ScHf5 in P-62m was studied in DFT-r2SCAN, where its absorption of a small sphere in water (400 to 700 nm) equals 12 μm²/μm³ and its absorption of a small sphere in water (700 to 1350 nm) equals 5.2 μm²/μm³.
Within r2SCAN+rVV10, BCl2Hf2 in R-3m is found to have an absorption of a small sphere in water (400 to 700 nm) of 19 μm²/μm³ and an absorption of a small sphere in water (700 to 1350 nm) of 14 μm²/μm³.
C3Hf8N3Zn2 in P-3m1 was studied in DFT-r2SCAN, where its absorption of a small sphere in water (400 to 700 nm) equals 20 μm²/μm³ and its absorption of a small sphere in water (700 to 1350 nm) equals 5.6 μm²/μm³.
Within DFT-r2SCAN, the praseodymium rhodium carbide PrRh3C in Pm-3m is found to have an absorption of a small sphere in water (400 to 700 nm) of 10 μm²/μm³ and an absorption of a small sphere in water (700 to 1350 nm) of 3.7 μm²/μm³.
Within DFT-r2SCAN, Sc4Hf4Zr intermetallic in C2/m is found to have an absorption of a small sphere in water (400 to 700 nm) of 15 μm²/μm³ and an absorption of a small sphere in water (700 to 1350 nm) of 4.9 μm²/μm³.
Within DFT-r2SCAN, CaAg2Zn intermetallic in Pnma is found to have an absorption of a small sphere in water (400 to 700 nm) of 27 μm²/μm³ and an absorption of a small sphere in water (700 to 1350 nm) of 3.6 μm²/μm³.
Within DFT-r2SCAN, YCu4P2 in P42/mnm is found to have an absorption of a small sphere in water (400 to 700 nm) of 13 μm²/μm³ and an absorption of a small sphere in water (700 to 1350 nm) of 7.1 μm²/μm³.
MgAg2Au8 intermetallic in C2/m was studied in DFT-r2SCAN, where its absorption of a small sphere in water (400 to 700 nm) equals 33 μm²/μm³ and its absorption of a small sphere in water (700 to 1350 nm) equals 1.3 μm²/μm³.
BaZn4Sn3 intermetallic in P4/mmm was studied in DFT-r2SCAN, where its absorption of a small sphere in water (400 to 700 nm) equals 11 μm²/μm³ and its absorption of a small sphere in water (700 to 1350 nm) equals 4.7 μm²/μm³.
SrMgAu2 in Pnma was studied in DFT-r2SCAN, where its absorption of a small sphere in water (400 to 700 nm) equals 29 μm²/μm³ and its absorption of a small sphere in water (700 to 1350 nm) equals 5.1 μm²/μm³.
Within DFT-r2SCAN, beta-Ni3Sb is found to have an absorption of a small sphere in water (400 to 700 nm) of 22 μm²/μm³ and an absorption of a small sphere in water (700 to 1350 nm) of 8.2 μm²/μm³.
La4SiSnTe2 in P2/m was studied in r2SCAN+rVV10, where its absorption of a small sphere in water (400 to 700 nm) equals 15 μm²/μm³ and its absorption of a small sphere in water (700 to 1350 nm) equals 7.0 μm²/μm³.
Within DFT-r2SCAN, the lanthanum copper gallium germanide LaCu2GaGe in P4/nmm is found to have an absorption of a small sphere in water (400 to 700 nm) of 19 μm²/μm³ and an absorption of a small sphere in water (700 to 1350 nm) of 7.8 μm²/μm³.
Mg2PdAg intermetallic in P4/mmm was studied in DFT-r2SCAN, where its absorption of a small sphere in water (400 to 700 nm) equals 28 μm²/μm³ and its absorption of a small sphere in water (700 to 1350 nm) equals 1.0 μm²/μm³.
Within DFT-r2SCAN, BiMgO3 in Pnma is found to have an absorption of a small sphere in water (400 to 700 nm) of 11 μm²/μm³ and an absorption of a small sphere in water (700 to 1350 nm) of 9.7 μm²/μm³.
Within DFT-r2SCAN, the copper silicide Cu2Si in Cmmm is found to have an absorption of a small sphere in water (400 to 700 nm) of 16 μm²/μm³ and an absorption of a small sphere in water (700 to 1350 nm) of 3.0 μm²/μm³.
Within DFT-r2SCAN, Y2In3Ga3 in Pmmm is found to have an absorption of a small sphere in water (400 to 700 nm) of 11 μm²/μm³ and an absorption of a small sphere in water (700 to 1350 nm) of 3.5 μm²/μm³.
Within DFT-r2SCAN, the barium calcium zinc silicide BaCa2Zn2Si2 in R-3m is found to have an absorption of a small sphere in water (400 to 700 nm) of 11 μm²/μm³ and an absorption of a small sphere in water (700 to 1350 nm) of 6.4 μm²/μm³.
Within DFT-r2SCAN, Ba8AgAu2N in Cmmm is found to have an absorption of a small sphere in water (400 to 700 nm) of 47 μm²/μm³ and an absorption of a small sphere in water (700 to 1350 nm) of 9.8 μm²/μm³.
Within DFT-r2SCAN, VFe6Sn intermetallic in P4/mmm is found to have an absorption of a small sphere in water (400 to 700 nm) of 12 μm²/μm³ and an absorption of a small sphere in water (700 to 1350 nm) of 4.8 μm²/μm³.
SrIrPtGa2 intermetallic in P4/nmm was studied in DFT-r2SCAN, where its absorption of a small sphere in water (400 to 700 nm) equals 21 μm²/μm³ and its absorption of a small sphere in water (700 to 1350 nm) equals 5.3 μm²/μm³.
LaYRhZn intermetallic in F-43m was studied in DFT-r2SCAN, where its absorption of a small sphere in water (400 to 700 nm) equals 17 μm²/μm³ and its absorption of a small sphere in water (700 to 1350 nm) equals 8.4 μm²/μm³.
Sc2AgAu2 intermetallic in P4/mbm was studied in DFT-r2SCAN, where its absorption of a small sphere in water (400 to 700 nm) equals 25 μm²/μm³ and its absorption of a small sphere in water (700 to 1350 nm) equals 6.4 μm²/μm³.
CrFeRuGe in F-43m was studied in DFT-r2SCAN, where its absorption of a small sphere in water (400 to 700 nm) equals 7.4 μm²/μm³ and its absorption of a small sphere in water (700 to 1350 nm) equals 2.4 μm²/μm³.